We ran r²SCAN on Ba$_{3}$Ge$_{2}$N$_{2}$ in P2$_{1}$/m, #11 and found that its volume of the unit cell is 364.6 Å³ and its number of formula units Z is 2.
We ran PET-OMat-S (machine-learned potential) on rhombohedral AlLaO$_{3}$ and found that its volume of the unit cell (hexagonal axes) is 334.2 Å³ and its number of formula units Z is 6.